{"formula": "Tl2NiCl5", "sg": "P4/mmm", "xc": "r2SCAN+U+rVV10", "magnitude of the Ni spin magnetic moment with spin-orbit coupling [μB]": 1.09}